According to r2SCAN, ordered W0.5Mo0.5Cr2 [F-43m, cubic] has an elastic constant (C11) of 321 GPa, an elastic constant (C12) of 266 GPa and an elastic constant (C44) of 124 GPa.

At the r²SCAN+rVV10 level, α-Al (100)/cubic KZnF3 (100) shows a shortest distance across of 2.20 Å and an interface dipole of 0.389 eV.

At the r²SCAN shifted to the HSE06 gap level, NaBaLaH6 [P3, trigonal] shows a refractive index at 589 nm (across c) of 2.02 and a refractive index at 589 nm (along c) of 2.04.

At the r2SCAN level, La2ZnGa10 [I4/mmm] shows a states at the Fermi level of 0.26 per eV per atom.

According to r²SCAN+rVV10 with HSE06 band edges, a K_Ba center in Ba2ZnBi2 [Ibam, orthorhombic] (growth conditions most conducive to defect formation) has a formation energy with Fermi level in mid gap of 0.02 eV.

At the r2SCAN level, TiVCu4In2 [P4/mmm] shows a plasma frequency of 1.61 eV, a rms Fermi velocity of 1.75 ×10⁵ m/s, a resistivity times mean free path of 37.6 ×10⁻¹⁶ Ω m², a lowest plasma frequency of 1.55 eV, a highest plasma frequency of 1.72 eV and a resistivity times mean free path along best axis of 36.5 ×10⁻¹⁶ Ω m².

At the r2SCAN level, Ca2Pd5Pt5 [Pmmm] shows a mean Bader basin volume (Ca) of 13.5 Å³, a mean Bader basin volume (Pd) of 17.4 Å³ and a mean Bader basin volume (Pt) of 20.4 Å³.

At the r²SCAN+rVV10 level, cubic Cs2AgBiCl6 shows a bulk over shear modulus of 2.67, a longitudinal sound speed of 3.32 km/s, a transverse sound speed of 1.66 km/s, a mean sound speed of 1.86 km/s, a Debye temperature of 177 K and a minimum lattice thermal conductivity of 0.38 W/(m K).

According to r²SCAN+U shifted to the HSE06 gap, MnSc2CrO6 [P21/c, monoclinic] has a refractive index at 589 nm (at 20° from c) of 2.11, a refractive index at 589 nm (at 13° from a) of 2.30 and a refractive index at 589 nm (along b) of 2.32.

According to r2SCAN, ramsdellite MnO2 [Pnma] has an energy of formation of -2.00 eV/atom. Experimentally, it has a formation enthalpy of -520.1 kJ/mol (orthorhombic, 298 K).

At the r2SCAN level, GaPu3S6 [Cmc21, orthorhombic] shows an energy above hull of 0.0 meV/atom, a cohesive energy of 4.87 eV/atom, a density of 6.80 g/cm³ and a formation energy with spin-orbit coupling of -1.812 eV/atom.

According to r2SCAN, Mg6Ag2Ga [Immm] has a plasma frequency of 5.03 eV, a rms Fermi velocity of 7.83 ×10⁵ m/s, a resistivity times mean free path of 16.2 ×10⁻¹⁶ Ω m², a lowest plasma frequency of 4.59 eV, a highest plasma frequency of 5.49 eV and a resistivity times mean free path along best axis of 13.4 ×10⁻¹⁶ Ω m².

According to PET-OMAD-S (machine-learned potential), Ba2SrAs2 [P-3m1, trigonal] (biaxially strained by -0.75% in the (0001) plane) (remark: without LO-TO splitting) has a top optical phonon of 148 cm-1.

According to r²SCAN+rVV10, CsZn4Ga5Se12 [P1] has an energy of formation of -0.86 eV/atom.

At the r²SCAN with HSE06 band edges level, a C_N center in Sr2ZnN2 [I4/mmm, tetragonal] (remark: further charges may be stable) shows a unpaired electrons (charge +1) of 2, a unpaired electrons (charge 0) of 1 and a unpaired electrons (charge -1) of 0.00.

At the PBEsol+SOC level, Nb2CoSb [P21/m, monoclinic] shows a calculated band gap of 0.00 eV.